Calculated properties

a-In0.46Ga0.28Zn0.2Zr0.06O1.43 was studied in r2SCAN+rVV10 (remark: a learned potential made the glass), where its optical dielectric constant equals 4.18 and its static dielectric constant equals 15.7. Within r2SCAN+rVV10, a-Si0.52Al0.48O1.76 (remark: a learned potential made the glass) is found to have an optical dielectric constant of 2.39 and a static dielectric constant of 5.58. Within r2SCAN+rVV10, amorphous In19Si17Se64 (remark: a learned potential made the glass) is found to have an optical dielectric constant of 5.82 and a static dielectric constant of 10.8. Within r2SCAN+rVV10, amorphous Zr52Al24Si19Hf5 oxynitride with 36% N (remark: a learned potential made the glass) is found to have an optical dielectric constant of 4.85 and a static dielectric constant of 18.6. amorphous La73Y18Al9 oxide was studied in r2SCAN+rVV10 (remark: a learned potential made the glass), where its optical dielectric constant equals 4.16 and its static dielectric constant equals 24.6. a-Al0.5Ta0.5O2 was studied in r2SCAN+rVV10 (remark: a learned potential made the glass), where its optical dielectric constant equals 3.58 and its static dielectric constant equals 12.6. Within r2SCAN+rVV10, amorphous Zn46Mg28Hf21In5 oxide (remark: a learned potential made the glass) is found to have an optical dielectric constant of 3.78 and a static dielectric constant of 14.0. a-In0.47Hf0.27Sn0.19W0.07O1.835 was studied in r2SCAN+rVV10 (remark: a learned potential made the glass), where its optical dielectric constant equals 4.32 and its static dielectric constant equals 17.2.